| Crystal | Space group | Method | Result |
|---|---|---|---|
| BaTaAs2 | P63/mmc | SevenNet-l3i5 (machine-learned potential) | unit cell volume 204.0 Å³; number of atoms in the cell 8; volume per atom 25.50 Å³ |
| FrBaF3 | R3c | r²SCAN | volume of the unit cell (hexagonal axes, Z = 6) 761.0 Å³; volume per atom 25.37 Å³ |
| SnGeO2 | P4/nmm | rVV10 | volume of the unit cell 134.6 Å³; number of formula units Z 2 |
| B2 ruthenium monosilicide | - | LAK | unit cell volume 25.24 Å³; number of formula units Z 1; volume per atom 12.62 Å³ |